First-principles data

compound, symmetry, functional, result
NiS5Sr2Ta, No. 4, r2SCAN meta-GGA, average Bader volume per Sr atom 18.0 Å^3; average Bader volume per Ni atom 12.2 Å^3; average Bader volume per Ta atom 12.6 Å^3; average Bader volume per S atom 26.5 Å^3
Sr2Rh5Bi4, Fmmm, r2SCAN meta-GGA, average Bader volume per Sr atom 20.7 Å^3; average Bader volume per Rh atom 23.4 Å^3; average Bader volume per Bi atom 26.0 Å^3
C11H11ClN4O2, Cc, r²SCAN+rVV10, average Bader volume per C atom 8.4 Å^3; average Bader volume per H atom 5.6 Å^3; average Bader volume per O atom 18.6 Å^3; average Bader volume per N atom 13.7 Å^3; average Bader volume per Cl atom 30.5 Å^3
Al2LiMgPd2, No. 164, r2SCAN meta-GGA, average Bader volume per Li atom 3.2 Å^3; average Bader volume per Mg atom 5.6 Å^3; average Bader volume per Pd atom 29.0 Å^3; average Bader volume per Al atom 10.4 Å^3
GaUI6, C2/m, r²SCAN+rVV10, average Bader volume per Ga atom 18.9 Å^3; average Bader volume per U atom 21.3 Å^3; average Bader volume per I atom 47.7 Å^3
Al6AuSi4Tb2, No. 166, r2SCAN meta-GGA, average Bader volume per Tb atom 18.1 Å^3; average Bader volume per Au atom 38.6 Å^3; average Bader volume per Al atom 7.9 Å^3; average Bader volume per Si atom 33.3 Å^3
Au3Ge2, No. 63, r2SCAN meta-GGA, average Bader volume per Au atom 20.8 Å^3; average Bader volume per Ge atom 16.3 Å^3
Bi2FeO6Zn, No. 146, r²SCAN+U, average Bader volume per Bi atom 17.0 Å^3; average Bader volume per Zn atom 9.1 Å^3; average Bader volume per Fe atom 7.8 Å^3; average Bader volume per O atom 12.7 Å^3
Y2MoO5, Pnma, r²SCAN+U, average Bader volume per Y atom 11.6 Å^3; average Bader volume per Mo atom 10.4 Å^3; average Bader volume per O atom 11.5 Å^3
K3NbSe4, Pnma, r²SCAN+rVV10, average Bader volume per K atom 22.6 Å^3; average Bader volume per Nb atom 15.8 Å^3; average Bader volume per Se atom 42.9 Å^3
Pt2SiSr2, No. 15, r2SCAN meta-GGA, average Bader volume per Sr atom 19.0 Å^3; average Bader volume per Pt atom 28.4 Å^3; average Bader volume per Si atom 20.4 Å^3
Cs3La2CeTe6, C2/m, r²SCAN+rVV10, average Bader volume per Cs atom 41.1 Å^3; average Bader volume per La atom 24.1 Å^3; average Bader volume per Ce atom 23.3 Å^3; average Bader volume per Te atom 52.5 Å^3